Computed values

In3VO6 (R-3), start: r²SCAN+U by G₀W₀@r²SCAN+U -> splitting between majority- and minority-spin CBMs (r²SCAN+U+G0W0) 0.09 eV, energy separation between the spin-up and spin-down VBMs in one-shot GW starting from r2SCAN+U 2.68 eV